PtZn7 [Fm-3m] was studied in DFT (r2SCAN), where its lattice parameter a equals 7.655 angstrom, its theoretical density equals 9.666 g/cm^3, its mean distance to the closest neighbouring atom equals 2.706 angstrom, its shortest Pt nearest-neighbour distance equals 2.706 angstrom and its longest center-to-vertex distance in the Pt coordination polyhedron equals 2.706 angstrom.
cubic NiAl(111) on a cubic Ge(111) substrate, lattice match 2 was studied in r2SCAN+rVV10 (remark: this method failed a lab check: work of separation), where its W_sep equals 2.93 J m⁻².